Computed values

At the r²SCAN+rVV10 level, the hexagonal hafnium(10-11)/cubic iron(110) interface shows a work of separation (WoS) of 4.49 J m-2, a minimum distance across the interface d<sub>min</sub> of 2.54 Å and a contact potential difference (CPD) of -0.81 eV.
At the DFT (r2SCAN) level, orthorhombic Y<sub>3</sub>Zn<sub>9</sub>Sn<sub>2</sub> [Immm] shows a colour parameter L* of 79, a color coordinate a* of 2, a colour coordinate b* of 0.00 and a colour coordinate C* (CIELAB) of 2.
According to r²SCAN shifted to the HSE06 gap, monoclinic Ba<sub>16</sub>Re<sub>6</sub>O<sub>37</sub> [C2/m] has a calculated absorption onset relative to the band gap of 0.70 eV, an optical absorption edge at 10 μm⁻¹ (direct transitions only) of 3.92 eV, a direct optical absorption coefficient α at λ = 589 nm of 0.00 per μm and an ideal solar cell efficiency η (thickness L = 0.5 μm, direct absorption) of 2.1 %.
At the r²SCAN+rVV10 level, orthorhombic KNa<sub>2</sub>AgBr<sub>4</sub> [Cmcm] shows an E<sub>hull</sub> of 37 meV per atom, an atomization energy per atom of 3.00 eV per atom and a D<sub>calc</sub> of 3.74 g cm⁻³.
At the DFT (r2SCAN) level, monoclinic V<sub>5</sub>Ni<sub>7</sub> [C2/m] shows a formation energy of -0.18 eV per atom.
At the r²SCAN shifted to the HSE06 gap level, hexagonal NaAmO<sub>2</sub>(CO<sub>3</sub>) [P6<sub>3</sub>/mmc] shows a real part of the refractive index at 589 nm with the electric field perpendicular to c of 1.90 and an index of refraction along c at a wavelength of 589 nm of 2.01.
According to DFT (r2SCAN), HfPtGe [Pnma] (on the lattice of WPtGe) has a θ<sub>D</sub> from elastic constants of 340.0 K.
According to r²SCAN with HSE06 band edges, the scandium monosilicide/3C-SiC(001) interface (remark: this method failed its lab check) has a Schottky barrier to the conduction band of 0.41 eV and a Schottky barrier to the valence band of 1.81 eV.
At the r²SCAN with HSE06 band edges level, Al vacancy in Al5C3N [P63mc] (site 2b at 1/3 2/3 0.89, in the growth that favours it most) (remark: further charges may be stable) shows a defect formation energy ΔH<sub>D</sub>,q (q = -2, E<sub>F</sub> = E<sub>V</sub>) of 4.24 eV and a defect formation energy ΔH<sub>D</sub>,q (q = -3, E<sub>F</sub> = E<sub>V</sub>) of 5.53 eV.
According to r²SCAN+rVV10, tetragonal RuSnSi<sub>2</sub>As<sub>5</sub> [P4mm] has a formation energy of 0.08 eV per atom.
At the r²SCAN+rVV10 level, Sr4BiNTe [Cmcm] shows a density of states effective mass for electrons of 0.36 m0, an effective density of states for electrons at T = 300 K of 5.5e+18 per cm³, an energy separation to the next conduction band of 0.52 eV, a m<sub>h</sub>* of 0.52 m0, a hole DOS effective mass of 0.66 m0 and an effective density of states in the valence band at 300 K of 1.4e+19 per cm³.
According to DFT (r2SCAN), Nb2O3 [C2/c] (at 300 K) (remark: metallic, and in good metals electrons carry most of the heat; the lattice part leaves out scattering by electrons, so may be too high) has a κ<sub>e</sub> (Wiedemann–Franz, 300 K) of 11 W/m-K, a κ<sub>L</sub> of 24 W/m-K, a κ<sub>lat</sub> without phonon-isotope scattering of 24 W/m-K, a κ<sub>ph</sub> with boundary scattering for 100 nm grains of 13 W/m-K, a lattice thermal diffusivity of 8.5 mm²/s, a ρc_v of 2.79 MJ/(m³ K) and a heat-capacity-weighted anharmonic phonon linewidth as a percentage of frequency of 0.67.
According to DFT (r2SCAN), tetragonal ZnZr<sub>2</sub>Sn [I4/mmm] (on the lattice of MgZr2Sn) has an electrical resistivity at 300 K of 24.6 uOhm cm.
According to DFT (r2SCAN), AgIrAsO6 [P-31c] has a total magnetic moment per atom of 0.00 μB per atom.
At the hybrid DFT (HSE06) level, N on O's site in La2ZnPtO6 [P21/c] (site 4e at 0.26 0.7 0.05) shows a charge-state transition level (0/1+) referenced to the VBM of 0.88 eV, a donor ionization energy (0/1+) of 2.47 eV, an acceptor ionization energy (1−/0) of 1.56 eV and a charge-state transition level (1−/0) under the CBM of 1.79 eV.
At the r²SCAN+rVV10 level, orthorhombic InGaN<sub>2</sub> [Pna2<sub>1</sub>] shows a formation energy of -0.42 eV per atom.
According to DFT (r2SCAN), tetragonal La<sub>2</sub>GeMoO<sub>8</sub> [I-4] has an elastic stiffness constant C<sub>11</sub> of 197 GPa, an elastic stiffness constant C<sub>12</sub> of 124 GPa, an elastic stiffness constant C<sub>13</sub> of 91.2 GPa, an elastic stiffness constant C<sub>33</sub> of 186 GPa, an elastic stiffness constant C<sub>44</sub> of 34.0 GPa and an elastic stiffness constant C<sub>66</sub> of 47.1 GPa.
At the DFT (r2SCAN) level, monoclinic RbBiO<sub>2</sub> [C2/c] shows a rigidity modulus of 15.6 GPa, an elastic modulus (E) of 39.4 GPa, a negative ratio of transverse to axial strain of 0.26, a D<sub>calc</sub> of 6.34 g cm⁻³, a bulk modulus of 22.6 GPa and a universal anisotropy of 2.4.
According to r²SCAN+U, tetragonal Ba<sub>2</sub>CuHgO<sub>4</sub> [P4/mmm] has a magnitude of C<sub>Q</sub>(Cu) of 30.0 MHz and a maximum copper nuclear quadrupole resonance (NQR) frequency of 15.0 MHz.
According to r²SCAN+rVV10, the V<sub>Bi</sub> (q = 0) defect in rhombohedral TlBiTe<sub>2</sub> [R-3m] (Bi-rich) has a formation energy before geometry optimization of 2.41 eV.
At the DFT (r2SCAN) level, La3Rh2IrSn3 [P-62m] shows a real permittivity ε′ at 633 nm of 7.4 and a dielectric loss factor ε″ at 633 nm wavelength of 18.
At the DFT (r2SCAN) level, cubic CrAsTe [P2<sub>1</sub>3] shows a saturation magnetic polarisation J<sub>s</sub> of 0.54 T.
At the r²SCAN+rVV10 level, tetragonal La<sub>4</sub>InSb<sub>2</sub> [I-42d] shows a calculated E<sub>g</sub> (with SOC) of 0.00 eV.
According to HSE06+SOC, conduction electrons in monoclinic BiSbF<sub>8</sub> [P2<sub>1</sub>/m] has a Seebeck coefficient (1e+18 cm⁻³ doping, 600 K) of -582 uV/K, a Seebeck coefficient (1e+19 cm⁻³ doping, 600 K) of -384 uV/K, a Seebeck coefficient (1e+20 cm⁻³ doping, 600 K) of -198 uV/K and a Seebeck coefficient (1e+21 cm⁻³ doping, 600 K) of -66 uV/K.